Computed values

Ni2ReSn (Fm-3m) by GGA-PBE → cell volume (Z = 4) 227.0 Å³
SbNO (I212121) by DFT-LDA → cell volume 231.6 Å³, number of formula units Z 4, volume per atom 19.30 Å³
pyrite-type RhSe2 (Pa-3) by vdW-DF2 → cell volume 253.6 Å³, number of atoms in the cell 12
TaNb3C4 (Pm-3m) by GGA-PBEsol → cell volume 87.92 Å³, number of atoms in the cell 8, volume per atom 10.99 Å³